Q: What does PBEsol+SOC give for D019 GaFe3 (space group P6_3/mmc, No. 194) (-3% biaxial strain in the (0001) plane)?
A: The net moment is 1.48 μB/atom.

Task: estimate the r²SCAN result for Ga2ZnPdY (space group I-4m2, No. 119).
Answer: unscreened plasma energy of free electrons 5.77 eV, least unscreened plasma energy over polarisations 5.53 eV, lowest plasmon 13.92 eV, plasmonic quality −ε1/ε2 at 633 nm 0.96, sunlight absorbed by an opaque piece 36 % and daylight through a 10 nm film 48 %

Task: estimate the r²SCAN result for TaY6O12 (space group R-3, No. 148).
Answer: energy of formation -3.66 eV/atom

Q: What does HSE06 give for V2AcSr3O8 (space group C2, No. 5)?
A: The calculated band gap is 1.63 eV.

Q: What does HSE06 give for NpZnKSe3 (space group Cmcm, No. 63)?
A: The calculated least direct gap is 1.67 eV.

Q: What does r2SCAN+rVV10 give for Cu2CsIBrCl (space group P2_1/m, No. 11)?
A: The elastic constant (C44) is 15.5 GPa, the elastic constant (C55) is 7.8 GPa, the elastic constant (C66) is 12.2 GPa, the elastic constant (C15) is 2.3 GPa, the elastic constant (C25) is 2.6 GPa and the elastic constant (C35) is 3.9 GPa.

Q: What does MS0 give for Ta5CoSi2 (space group P-4m2)?
A: The volume is 15.3 Å³/atom.

Task: estimate the r²SCAN result for CoNiV4Se8 (space group P-1).
Answer: mean distance from Co to its 6 nearest neighbours 2.452 Å